HSE06 run on Br1 Cd1 Cl1 F1 K1 [P1] (remark: doubtful: it includes the strain energy of another functional's geometry) finished: ΔE relative to the Pm ordered structure (57% unlike pairs) = 0.155 meV per atom